Li6Cd5SnSb4 (I-4, no. 82), (211) surface plane; r2SCAN+rVV10; surface formation energy: 0.46 J/m^2
Y4O3I4 (Pmm2), (012) surface; r2SCAN+rVV10 (remark: may be polar); surface formation energy: 0.54 J/m^2